DFT results

## ZnCrTiS4 (Imma)
DFT-r2SCAN results
elastic constant (C44): 46.3 GPa
elastic constant (C55): 43.8 GPa
elastic constant (C66): 29.8 GPa

## I4/mmm MoSi2(110) on Pnma Sb2S3(100)
r2SCAN+rVV10 results
remark: this method failed a lab check: work of separation
work of separation: 1.07 J/m²